DFT results

DFT (r2SCAN) predicts that ordered Ge0.375Sn0.625 (R3m) has a volume of the conventional unit cell (hexagonal axes) of 736.3 Å³ and a number of atoms in the cell of 24.

DFT-PBEsol predicts that Ag2Co6CuIrAl6 (I4mm) has a cell volume V of 416.6 Å³, a number of atoms in the cell of 32 and a volume per atom of 13.02 Å³.

rev-vdW-DF2 gives HfTiSe4 (C2/m) a volume of the unit cell of 278.2 Å³ and a number of formula units Z of 2.

SevenNet-l3i5 (machine-learned potential) predicts that Pb5Sn3 (R3m) has a unit cell volume (hexagonal axes, 24 atoms) of 1013 Å³.

DFT-PBEsol predicts that Hg2Be4Se3Te3 (P3m1) has a unit cell volume of 278.7 Å³ and a number of atoms in the cell of 12.

HISS predicts that CaLaRhPd (C2) has a cell volume of 189.6 Å³ and a number of atoms in the cell of 8.

hybrid DFT (HSE06) gives Zn2STe (I-42d) a unit cell volume of 385.3 Å³ and a number of formula units Z of 4.

DFT (r2SCAN) gives Ti4N3O (Cmmm) a unit cell volume of 153.4 Å³, a number of formula units Z of 2 and a volume per atom of 9.585 Å³.

DFT (r2SCAN) predicts that BaPuAu2Sn2 (P-3m1) has a unit cell volume (Z = 1) of 166.4 Å³.

HISS gives K6Au2IBr3 (C2) a volume of the conventional unit cell of 936.3 Å³ and a number of formula units Z of 2.

DFT-PBEsol predicts that Cu2CoPbSe4 (Fmm2) has a unit cell volume of 718.3 Å³ and a number of atoms in the cell of 32.

DFT (r2SCAN) gives ordered Sr0.5Ba0.5O2 (C2/m) a volume of the conventional unit cell of 183.5 Å³, a number of atoms in the cell of 12 and a volume per atom of 15.29 Å³.

r2SCAN+D3(BJ) predicts that Hf2ZrSe4Te2 (Cm) has a unit cell volume of 491.1 Å³ and a number of atoms in the cell of 18.

DFT (LDA) predicts that CsTl2OCl (P4/mbm) has a unit cell volume of 267.6 Å³ and a number of formula units Z of 2.

hybrid DFT (HSE06) predicts that CuCd2GaTe4 (I-42m) has a cell volume V (16 atoms) of 501.4 Å³.

DFT-PBEsol predicts that KZrF5 (Immm) has a unit cell volume (14 atoms) of 283.4 Å³ and a volume per atom of 20.24 Å³.